C<sub>18</sub>H<sub>6</sub>F<sub>6</sub>N<sub>2</sub>O<sub>4</sub> in P2<sub>1</sub>/c, vacant nitrogen site (Vac<sub>N</sub>) / r2SCAN+rVV10 with HSE06 band edges / number of unpaired electrons (q = +1): 0.00 / number of unpaired electrons (q = 0): 1 / number of unpaired electrons (q = -1): 0.00
Mg3(TeO3)2Cl2 in C2/m / r2SCAN+rVV10 / average volume per atom: 17 Å3/atom